## Na₄HgP₂ [R-3m]
optB86b-vdW results
theoretical electronic band gap: 0.9 eV

## orthorhombic strontium stannate [Pnma]
r2SCANh results
theoretical electronic band gap: 3.5 eV
experiment: optical gap = 4.06 eV (perovskite)

## rock-salt calcium selenide
rSCAN results
theoretical electronic band gap: 2.4 eV
experiment: band gap = 3.85 eV (NaCl type, single crystal, 2 K, indirect, X conduction band to Γ valence band)

## α-sodium metaaluminate
DFT-PBEsol results
theoretical electronic band gap: 4.9 eV